Simulation summary

Q: What does r2SCAN give for the (010) surface of GaFe14Mn in Cmmm (8 Fe termination above MnFe6Ga)?
A: The E_vac − EF is 4.81 eV.

Task: estimate the r2SCAN result for a (001) film of RaCrS2 (about 9 Å thick (on the ordered crystal's own axes), with O for the outermost S).
Answer: E_vac − EF 1.37 eV

Q: What does r2SCAN give for the (11-1) surface of Ir2Ti in C2/m?
A: The E_vac − EF is 4.24 eV.

Q: What does r2SCAN+SOC give for the (110) surface of Au2PtMg3 in P4/mmm (film 6.7 angstroms in thickness)?
A: The E_vac − EF is 4.18 eV.

Task: estimate the PBEsol result for the (110) surface of ordered Hf1.5Ti0.5Pd in P4mm (film 6.8 angstroms in thickness).
Answer: E_vac − EF 4.00 eV

Task: estimate the PBEsol result for the (010) surface of ZnNi2ScY in Imm2 (film 10.4 angstroms in thickness).
Answer: E_vac − EF 3.90 eV

Task: estimate the r2SCAN result for the (100) surface of Cu3Au-type RhMn3 (2 Mn termination above MnRh).
Answer: E_vac − EF 4.28 eV

Q: What does r2SCAN give for the (010) surface of RhCo4 in P21/m?
A: The E_vac − EF is 4.92 eV.

Q: What does HSE06 give for the (10-10) surface of HfSc2Mg in R-3m (film 4.6 angstroms in thickness)?
A: The E_vac − EF is 3.53 eV.

Q: What does r2SCAN give for the (111) surface of SrIn in Fdd2 (ending in In over Sr and In)?
A: The E_vac − EF is 2.99 eV.

Task: estimate the r2SCAN result for the (111) surface of Ca6InO8 in Fm-3m (ending in O over 3 Ca).
Answer: E_vac − EF 3.81 eV

Task: estimate the r2SCAN result for the (101) surface of Nb4BaO6 in P4/mmm (NbO2 termination above BaNb).
Answer: E_vac − EF 2.70 eV

Q: What does HSE06 give for the (100) surface of Ba2As in I4/mmm (film 12.3 angstroms in thickness)?
A: The E_vac − EF is 2.20 eV.

Q: What does r2SCAN give for the (110) surface of Ba12V4O19 in C2/m (ending in Ba4O over 2 O)?
A: The E_vac − EF is 2.38 eV.

Task: estimate the rMS-RPBEl result for the (100) surface of Mo5Nb2Ta in I4/mmm (film 9.0 angstroms in thickness).
Answer: E_vac − EF 4.31 eV

Q: What does r2SCAN give for the (011) surface of NiRhB in Pnma (no spin)?
A: The E_vac − EF is 5.03 eV.